ordered Cs$_{0.25}$Li$_{0.75}$PbCl$_{3}$ in Im-3 by r²SCAN+rVV10 → energy above hull 89 meV/atom, cohesive energy 3.36 eV/atom, density 4.12 g/cm³, formation energy with spin-orbit coupling -1.609 eV/atom
Ce6Mg23Ge in Fm-3m by DFT (r2SCAN) → states at the Fermi level 0.69 per eV per atom